Compound  Space group  Functional  Remark  Result
N₂OTi₂  I4/mmm  SevenNet-0+D3(BJ) (machine-learned potential)  -  cell volume 141.3 Å³; number of atoms in the cell 10
Au₂O₄PtSn  P3̄m1  WC  -  cell volume (8 atoms) 119.5 Å³; volume per atom 14.93 Å³
Cr₂In  I4/mmm  PBEsol  -  cell volume 84.49 Å³; number of atoms in the cell 6
GePt₅  Cmmm  r2SCAN  -  cell volume (Z = 2) 182.6 Å³
AuCdSb  P4/nmm  CHGNet 0.3.0 (machine-learned potential)  -  cell volume (Z = 2) 158.5 Å³
NiV₈  I4/mmm  r2SCAN  -  cell volume (Z = 2) 231.8 Å³
LaO₃  Cmcm  r²SCANh  -  cell volume (16 atoms) 214.4 Å³
strontium zirconate  Cmcm  r2SCAN  -  cell volume 556.8 Å³; number of formula units Z 8
KPbNbTcO6  P4/nmm  r²SCAN+rVV10  -  cell volume 252.4 Å³; number of formula units Z 2; volume per atom 12.62 Å³
Ru₂TiW  P4/mmm  PBE  -  cell volume (Z = 1) 59.40 Å³
Pb3Ag3AsP2  P-6  PBEsol  -  cell volume (9 atoms) 191.3 Å³
NbS₄W  Cm  PBE+D3(BJ)  -  cell volume (Z = 2) 212.9 Å³
Pb₄SSeTe₂  P2/m  GFN1-xTB (tight binding)  -  cell volume (8 atoms) 217.3 Å³
Mn₂NiRhSe₈  C2/m  r²SCAN+rVV10  not the ground state  cell volume (24 atoms) 475.6 Å³
beta-pyrochlore CsO₆Os₂  -  revTPSS  -  cell volume (Z = 8) 1063 Å³
CoRu₄Ta₂W  C2/m  PET-OMat-S (machine-learned potential)  -  cell volume 236.3 Å³; number of formula units Z 2; volume per atom 14.77 Å³